Simulation summary

Formula; Symmetry; Method; Result
Fr₂Sb₃; Fmmm, No. 69; r2SCAN+rVV10; "b-axis hole effective mass 0.32 m₀; hole eff. mass (c direction) 0.76 m₀; effective hole mass parallel to a 1.2 m₀"
BiNiO₃; P2₁/m, No. 11; r2SCAN+U; "hole effective mass at 15° from the normal to the bc plane 2.9 m₀; m* of holes at 15° from the c-axis 3.9 m₀; b-axis hole effective mass 5.1 m₀"
CsRe3Se4Br2; P21/c; r2SCAN+rVV10; "hole effective mass at 7° from the normal to the bc plane 1.4 m₀; m* of holes at 7° from the c-axis 5.2 m₀"
Cs₂ZnTiS₄; Fddd, No. 70; r2SCAN+rVV10; "effective hole mass parallel to a 1.3 m₀; b-axis hole effective mass 2.1 m₀"
FrGaH3; C2/m; r²SCAN; "m_h at 17° to [100] 1.1 m₀; b-axis hole effective mass 5.6 m₀; hole mass 17° off the ab-plane normal 8.1 m₀"
LiSrPuO₅; C2/c, No. 15; r²SCAN; "m_h at 15° to [100] 1.9 m₀; b-axis hole effective mass 2.8 m₀; hole mass 15° off the ab-plane normal 11 m₀"
Sr₂CrPaS₆; P2₁/c, No. 14; r²SCAN; "m_h at 5° to [100] 2.0 m₀; hole mass 5° off the ab-plane normal 2.9 m₀; b-axis hole effective mass 3.0 m₀"
Cs2AgH3; C2/c; r²SCAN; "hole mass m_h at 5 degrees from [101] 1.4 m₀; b-axis hole effective mass 3.2 m₀; hole mass m_h at 13 degrees from [101̄] 4.5 m₀"
Rb₂Sb₄S₇; P1̄, No. 2; r2SCAN+rVV10; "hole effective mass m_h* at 9° from [010] 2.3 m₀; hole effective mass at 21° from the normal to the bc plane 9.9 m₀; hole mass m_h at 13 degrees from [101] 10 m₀"
Na2CdTe2; Ibam; r2SCAN+rVV10; "hole eff. mass (c direction) 0.54 m₀; b-axis hole effective mass 0.66 m₀; effective hole mass parallel to a 1.2 m₀"
KInSe₂; C2/c, No. 15; r2SCAN+rVV10; "effective hole mass parallel to a 1.6 m₀; b-axis hole effective mass 1.6 m₀; m_h* (⊥ ab plane) 20 m₀"
C₁₅H₁₂FN₃O; P2₁, No. 4; r2SCAN+rVV10; b-axis hole effective mass 1.6 m₀
Dy₄Si₂O₇S₃; I4₁/amd, No. 141; r²SCAN; "in-plane (ab) hole effective mass 4.2 m₀; hole eff. mass (c direction) 3.0 m₀"
CaP₄O₁₁; P2₁/c, No. 14; r²SCAN; effective hole mass parallel to a 49 m₀
GeAsTe; Pnna, No. 52; r2SCAN+rVV10; "hole eff. mass (c direction) 1.3 m₀; b-axis hole effective mass 1.4 m₀; effective hole mass parallel to a 2.4 m₀"
HfI₄; C2/c, No. 15; r2SCAN+rVV10; "effective hole mass parallel to a 1.6 m₀; b-axis hole effective mass 1.6 m₀; m_h* (⊥ ab plane) 8.5 m₀"